Computed values

[HSE06 + SOC] anatase hafnia, n-type carriers: thermoelectric power at 600 K and a carrier density of 1e+18 cm⁻³ = -543 uV/K, thermoelectric power at 600 K and a carrier density of 1e+19 cm⁻³ = -347 uV/K, thermoelectric power at 600 K and a carrier density of 1e+20 cm⁻³ = -163 uV/K, thermoelectric power at 600 K and a carrier density of 1e+21 cm⁻³ = -45 uV/K
[HSE06 + SOC] Ir2TaScSb2 (Pmn2_1), n-type carriers: thermoelectric power at 600 K and a carrier density of 1e+18 cm⁻³ = -534 uV/K, thermoelectric power at 600 K and a carrier density of 1e+19 cm⁻³ = -338 uV/K, thermoelectric power at 600 K and a carrier density of 1e+20 cm⁻³ = -165 uV/K, thermoelectric power at 600 K and a carrier density of 1e+21 cm⁻³ = -58 uV/K
[r2SCAN + SOC] PtSnS4 (C2/m), holes: thermoelectric power at 600 K and a carrier density of 1e+18 cm⁻³ = 649 uV/K, thermoelectric power at 600 K and a carrier density of 1e+19 cm⁻³ = 451 uV/K, thermoelectric power at 600 K and a carrier density of 1e+20 cm⁻³ = 256 uV/K, thermoelectric power at 600 K and a carrier density of 1e+21 cm⁻³ = 88 uV/K
[HSE06 + SOC] InZn2AsO6 (C2/c), p-type conduction: thermoelectric power at 600 K and a carrier density of 1e+18 cm⁻³ = 824 uV/K, thermoelectric power at 600 K and a carrier density of 1e+19 cm⁻³ = 625 uV/K, thermoelectric power at 600 K and a carrier density of 1e+20 cm⁻³ = 429 uV/K, thermoelectric power at 600 K and a carrier density of 1e+21 cm⁻³ = 243 uV/K
[HSE06 + SOC] MgCu2SiSe2S2 (C2), n-type carriers: thermoelectric power at 600 K and a carrier density of 1e+18 cm⁻³ = -392 uV/K, thermoelectric power at 600 K and a carrier density of 1e+19 cm⁻³ = -203 uV/K, thermoelectric power at 600 K and a carrier density of 1e+20 cm⁻³ = -77 uV/K
[HSE06 + SOC] hexagonal diamond silicon, n-type carriers: thermoelectric power at 600 K and a carrier density of 1e+18 cm⁻³ = -604 uV/K, thermoelectric power at 600 K and a carrier density of 1e+19 cm⁻³ = -407 uV/K, thermoelectric power at 600 K and a carrier density of 1e+20 cm⁻³ = -221 uV/K, thermoelectric power at 600 K and a carrier density of 1e+21 cm⁻³ = -95 uV/K
[HSE06 + SOC] InKP2S7 (C2), p-type conduction: thermoelectric power at 600 K and a carrier density of 1e+18 cm⁻³ = 705 uV/K, thermoelectric power at 600 K and a carrier density of 1e+19 cm⁻³ = 506 uV/K, thermoelectric power at 600 K and a carrier density of 1e+20 cm⁻³ = 308 uV/K, thermoelectric power at 600 K and a carrier density of 1e+21 cm⁻³ = 116 uV/K
[r2SCAN + SOC] Nb3SnS6 (P6_3/mcm), p-type conduction (remark: The undoped crystal's own electrons and holes change the coefficient by 10 μV/K or more up to 10²¹ per cm³ at 300 K, up to 10²¹ at 600 K and up to 10²¹ at 900 K, and the second set's often at heavier doping and lower temperature too. Those values hang on the overlap, and on giving electrons and holes the same relaxation time. r2SCAN can close a real gap. HSE06 gives these bands no gap): thermoelectric power at 600 K and a carrier density of 1e+18 cm⁻³ = 28 uV/K, thermoelectric power at 600 K and a carrier density of 1e+19 cm⁻³ = 28 uV/K, thermoelectric power at 600 K and a carrier density of 1e+20 cm⁻³ = 27 uV/K, thermoelectric power at 600 K and a carrier density of 1e+21 cm⁻³ = 23 uV/K
[r2SCAN + SOC] Ga2TaSbO8 (Cmmm), holes: thermoelectric power at 600 K and a carrier density of 1e+18 cm⁻³ = 652 uV/K, thermoelectric power at 600 K and a carrier density of 1e+19 cm⁻³ = 454 uV/K, thermoelectric power at 600 K and a carrier density of 1e+20 cm⁻³ = 261 uV/K, thermoelectric power at 600 K and a carrier density of 1e+21 cm⁻³ = 106 uV/K
[r2SCAN + SOC] AlAg2F5 (Immm), n-type carriers: thermoelectric power at 600 K and a carrier density of 1e+18 cm⁻³ = -514 uV/K, thermoelectric power at 600 K and a carrier density of 1e+19 cm⁻³ = -318 uV/K, thermoelectric power at 600 K and a carrier density of 1e+20 cm⁻³ = -139 uV/K
[hybrid DFT (HSE06)] Rh3PrC (Pm-3m), p-type conduction: thermoelectric power at 600 K and a carrier density of 1e+18 cm⁻³ = -8 uV/K, thermoelectric power at 600 K and a carrier density of 1e+19 cm⁻³ = -8 uV/K, thermoelectric power at 600 K and a carrier density of 1e+20 cm⁻³ = -8 uV/K, thermoelectric power at 600 K and a carrier density of 1e+21 cm⁻³ = 3 uV/K
[HSE06 + SOC] thallium(I) acetylacetonate (Iba2), n-type carriers: thermoelectric power at 600 K and a carrier density of 1e+18 cm⁻³ = -671 uV/K, thermoelectric power at 600 K and a carrier density of 1e+19 cm⁻³ = -473 uV/K, thermoelectric power at 600 K and a carrier density of 1e+20 cm⁻³ = -278 uV/K, thermoelectric power at 600 K and a carrier density of 1e+21 cm⁻³ = -109 uV/K
[r2SCAN + SOC] BeCdSe2 (Pna2_1), n-type carriers: thermoelectric power at 600 K and a carrier density of 1e+18 cm⁻³ = -376 uV/K, thermoelectric power at 600 K and a carrier density of 1e+19 cm⁻³ = -189 uV/K, thermoelectric power at 600 K and a carrier density of 1e+20 cm⁻³ = -61 uV/K
[HSE06 + SOC] Au2SbS2 (C2/m), p-type conduction: thermoelectric power at 600 K and a carrier density of 1e+18 cm⁻³ = 679 uV/K, thermoelectric power at 600 K and a carrier density of 1e+19 cm⁻³ = 482 uV/K, thermoelectric power at 600 K and a carrier density of 1e+20 cm⁻³ = 296 uV/K, thermoelectric power at 600 K and a carrier density of 1e+21 cm⁻³ = 140 uV/K
[HSE06 + SOC] magnesium nitride (Ia-3), n-type carriers: thermoelectric power at 600 K and a carrier density of 1e+18 cm⁻³ = -389 uV/K, thermoelectric power at 600 K and a carrier density of 1e+19 cm⁻³ = -200 uV/K, thermoelectric power at 600 K and a carrier density of 1e+20 cm⁻³ = -64 uV/K
[HSE06 + SOC] C14H16N14Zn (C2/m), n-type carriers: thermoelectric power at 600 K and a carrier density of 1e+18 cm⁻³ = -663 uV/K, thermoelectric power at 600 K and a carrier density of 1e+19 cm⁻³ = -465 uV/K, thermoelectric power at 600 K and a carrier density of 1e+20 cm⁻³ = -269 uV/K, thermoelectric power at 600 K and a carrier density of 1e+21 cm⁻³ = -87 uV/K